First-principles data

Formula  Symmetry  Theory  Product of resistivity and electron mean free path, averaged over directions [10⁻¹⁶ Ω m²]  (ρλ)_ab [10⁻¹⁶ Ω m²]  ρ0 × λ (∥ c) [10⁻¹⁶ Ω m²]  Hill-averaged Poisson ratio  Longitudinal sound velocity vl (polycrystalline) [km s⁻¹]  Transverse elastic wave velocity in the polycrystal [km s⁻¹]
CuRh3  P4/mmm, no. 123  GGA-PBEsol  6.132  5.422  8.306  0.282  5.988  3.299